compound  space group  system  method  remark  result  measured
ScSe3Y  Cmcm, no. 63  -  r²SCAN  -  VB1–VB2 splitting 0.28 eV  -
CuIrSc3  Cmcm, no. 63  -  r²SCAN  -  imaginary part of the interband dielectric function at 0.5 eV 54; imaginary part of the interband dielectric function at 0.75 eV 55; imaginary part of the interband dielectric function at 1 eV 37; imaginary part of the interband dielectric function at 1.25 eV 24; imaginary part of the interband dielectric function at 1.5 eV 16; imaginary part of the interband dielectric function at 2 eV 10  -
germanium dioxide  C222_1, no. 20  -  r²SCAN  -  ⟨q_Bader⟩(Ge) 2.57 e; ⟨q_Bader⟩(O) -1.29 e  -
GaAs(001)–Ni2Ge interface  -  -  r²SCAN  -  interface energy per unit area 1.22 J/m^2  -
indium oxide  P6_3/mmc, no. 194  -  GGA-PBEsol  -  formation energy per atom -1.59 eV/atom  In2O3 (Ia-3): formation enthalpy = -930.9 kJ/mol (298 K)
CuPrS2  P2_1/c, no. 14  -  r²SCAN+rVV10  4f moments left out  magnetization M 0.00 μB/atom  -
CuGe2LaPd  I-4m2, no. 119  -  r²SCAN  -  unscreened free-carrier plasma energy ħω_p 5.40 eV; lowest of the three principal unscreened plasma energies 4.84 eV; lowest bulk plasmon energy 14.27 eV; solar absorptance of an opaque sample 46 %; fraction of daylight transmitted by a 10-nm-thick film 35 %; spectral width of the hyperbolic regime 0.00 eV  -
Sc2SeTe  P-6m2, no. 187  -  r²SCAN  -  electric field gradient Vzz at Sc -2.88 ×10²¹ V/m²; ηQ(Sc) 0.00; unsigned quadrupole coupling constant (QCC) of Sc 15.3 MHz; highest nuclear quadrupole resonance frequency of scandium 3.28 MHz; electric field gradient Vzz at Te 6.56 ×10²¹ V/m²; ηQ(Te) 0.00  -
Ca6IrSr2  Fm-3m, no. 225  -  r²SCAN  -  imaginary part of the interband dielectric function at 3 eV 3.6; imaginary part of the interband dielectric function at 5 eV 2.4  -
Cu7Zn2Ga2  Imm2  (010) surface, 16.2 Å film  r²SCAN+rVV10  -  surface energy γ 1.60 J/m^2  -
CaK2Te4Zr  P2/m, no. 10  -  r²SCAN+rVV10  -  magnetization M 0.00 μB/atom  -
TiZn3 on Si(111)  -  -  r²SCAN with HSE06 band edges  this method failed its lab check  Schottky barrier to the conduction band 0.49 eV; Schottky barrier to the valence band 0.63 eV  -